DFT results

Crystal & Space group & Theory & Spectral width of the indefinite-permittivity range [eV] & Average imaginary part of the interband relative permittivity (800–2500 nm) \\
\hline
tetragonal Cu4 In2 Sr1 & I4/mcm & r2SCAN & 0.00 & 34 \\